{"formula": "D022 VPd3", "sg": "I4/mmm", "xc": "HSE", "remark": "doubtful: the run may have ended in a false, metastable or unconverged electronic or spin state", "electronic density of states near the Fermi level (within about 0.2 eV) [states/eV per atom]": 0.331, "electron spin polarization in an energy window around E_F [%]": 14.85, "largest atomic spin magnetic moment [Bohr magnetons]": 1.416}